Computed values

compound  space group  system  functional  remark  result
Zr₂Co₂FeNi  C2/m  -  r2SCAN meta-GGA  -  average distance from the Fe site to its 6 nearest neighbors 2.444 angstrom
Y₅SnS₄(100) slab  I4/m  13.3 Å thick film  HSE12s  doubtful  density of states within about 0.2 eV of the Fermi energy 0.422 states/eV per atom